Q: What does PBEsol give for Mo3Co4Sn2 (P-3m1, trigonal)?
A: The cell volume (9 atoms) is 125.8 Å³ and the volume per atom is 13.97 Å³.

Task: estimate the GFN1-xTB (tight binding) result for In7P6Sb (Cm, monoclinic).
Answer: cell volume (28 atoms) 769.4 Å³ and volume per atom 27.48 Å³

Q: What does PBEsol give for In3AuP4 (I-42m, tetragonal)?
A: The unit-cell volume (16 atoms) is 387.3 Å³.

Q: What does N12 give for B3AlN3As (Cm, monoclinic)?
A: The conventional cell volume (Z = 2) is 135.9 Å³.